Calculations on Pb2SeS (space group P4/mmm) (3 + 3 superlattice) with GGA-PBEsol (remark: doubtful: the k-mesh, or the interpolation on it, may be too coarse) yield a bulk modulus B0 of 57 GPa.